First-principles data

- rhombohedral SrTeCl₆ (space group R3̄): r2SCAN+rVV10 shifted to the HSE06 gap refractive index for 589 nm light polarised normal to the c axis 2.18, refractive index n_c at 589 nm 2.16
- PtZnIn4 (space group P4/mmm): r2SCAN meta-GGA reflectivity for light of wavelength 450 nm 75 %, reflectivity for light of wavelength 550 nm 71 %, reflectivity for light of wavelength 633 nm 68 %, reflectivity for light of wavelength 650 nm 68 %
- hexagonal Ni₆TiGe₆ (space group P6/mmm): GGA-PBEsol B_0 171 GPa
- tetragonal Ni₃As (space group I4̄): r2SCAN meta-GGA interband ε_2 at 3 eV 11, interband ε_2 at 5 eV 6.9
- monoclinic Zr₈C₃N₄ (space group C2/m): r2SCAN, with independent particles Im(ñ) of the film at 365 nm 1.61, n_film(365 nm) 2.26
- trigonal Pb₂Cs₃Cl₉ (space group P3̄m1): r2SCAN+rVV10 minimum lead–chlorine bond distance d_min 2.58 Å, minimum cesium–chlorine bond distance d_min 3.68 Å
- orthorhombic Pt₂Ru₃Y₈ (space group Cmmm): r2SCAN meta-GGA density of electronic states at ε_F 0.52 per eV per atom
- amorphous SiO2, Be on Si's site: HSE06 hybrid DFT (remark: this method failed its lab check; a learned potential made the glass; HSE06 spreads holes too much in silica) standard deviation of the (0/-1) trap level above E_V among sites 0.35 eV, standard deviation of the (-1/-2) trap level above E_V among sites 0.17 eV
- 1T-palladium diselenide: HSE06+D3(BJ) lowest ω_opt(Γ) (< 0 if imaginary) 129.0 cm^-1
- tetragonal GaPt₂Zr₂P (space group I4̄2d): GGA-PBEsol average volume per atom 19 Å^3/atom
- TlSiF5 (space group Imm2): r2SCAN meta-GGA electron effective mass along a 0.70 m_e, electron effective mass along the b axis 0.74 m_e, effective electron mass in the c direction 0.85 m_e
- a-Se₀.₃₉Ge₀.₂₇Si₀.₂₂Sb₀.₁₂: r2SCAN+rVV10 (remark: a learned potential made the glass) mass density ρ_m 4.38 g/cm³
- VO(PO4) (space group P4/n), at 300 K: r2SCAN+rVV10 cubic anharmonic force as a percentage of the harmonic force at classical thermal displacements 13, 4ph percentage of the scattering rate of heat-carrying modes 8, coherence contribution to lattice thermal conductivity in percent 3
- tetragonal CrMo₂W (space group P4/mmm): r2SCAN meta-GGA absolute value of the spin moment μ_S at the W site (SOC included) 0.15 μ_B, absolute value of the spin moment μ_S at the Mo site (SOC included) 0.31 μ_B, absolute value of the spin moment μ_S at the Cr site (SOC included) 0.79 μ_B, net spin magnetisation including spin-orbit coupling 0.22 μB per formula unit
- rhombohedral Ti₃Cu₂P₆TeO₂₄ (space group R3): r2SCAN meta-GGA valence-band separation E_v1 − E_v2 0.00 eV
- Sr2TiSnO6 (space group I4/m): RPA@r2SCAN (remark: doubtful: the cell and its end members may not have kept one structure) mixing enthalpy with respect to I4/mcm SrTiO₃ and I4/mcm SrSnO₃ 6.738 meV per atom